DFT results

Formula & Space group & Method & Remark & Total magnetic moment [μB per formula unit] \\
\hline
UFe2Ge2 & I4/mmm & PBEsol & doubtful & 0.85 \\
BaHgZnSb$_{2}$ & #62 & r2SCAN & - & 0.00 \\
Fe3Al & Immm & PBEsol & - & 5.75 \\
Sr2ZrRuO6 & P4/mmm & AM05 & not the ground state; doubtful & 0.00 \\
Lu$_{17}$Al$_{6}$VO$_{36}$ & #1 & r2SCAN & the magnetic order is undecided & 2.00 \\
BaTi$_{3}$Ga$_{5}$ & #191 & r2SCAN & - & 3.66 \\
NaSmTe$_{2}$ & #166 & r²SCAN+SOC & other calculations of this phase find no net moment & 5.16 \\
AuCoPd2As2 & P-4m2 & TM & another spin order may be lower & 1.46 \\